First-principles data

Calculations on CaSnAs in No. 129 with r2SCAN+rVV10 yield a ΔH_f of -0.88 eV per atom.
With HSE06 with spin–orbit coupling, we obtain for holes in Ca2Bi2O5 in No. 14 a thermoelectric power (TEP) at room temperature with doping of 1e+18 per cubic centimetre of 536 uV/K, a thermoelectric power (TEP) at room temperature with doping of 1e+19 per cubic centimetre of 342 uV/K, a thermoelectric power (TEP) at room temperature with doping of 1e+20 per cubic centimetre of 175 uV/K and a thermoelectric power (TEP) at room temperature with doping of 1e+21 per cubic centimetre of 48 uV/K.
With DFT (r2SCAN), we obtain for Mg4Rh2Bi5 in No. 10 a DOS(E_F) of 0.38 per eV per atom.
With r2SCAN+U, we obtain for KCoCl3 in No. 194 a n(K 3p) per atom summed over filled states of 6.0, a VBM-referenced center of mass of the occupied K 3p partial DOS of -12.23 eV, a n(Co 3d) per atom summed over filled states of 7.2, a VBM-referenced center of mass of the occupied Co 3d partial DOS of -3.01 eV, a n(Cl 3p) per atom summed over filled states of 5.7 and a VBM-referenced center of mass of the occupied Cl 3p partial DOS of -1.95 eV.
Calculations on Mg6PdGa2 in No. 189 with DFT (r2SCAN) yield a bulk modulus B_0 of 55 GPa.
Calculations on SnP2Se6 in No. 146 with full matrix elements in PBEsol, on HSE06's bands yield a hole mobility calculated with full matrix elements of 23 cm²/(V s).
With DFT (r2SCAN), we obtain for La3Au in No. 62 a N(E_F) with SOC of 0.90 per eV per atom.
Calculations on SrCaCdP2 in No. 36 with r2SCAN+rVV10 yield a c_V(298 K) of 0.386 J/(g K).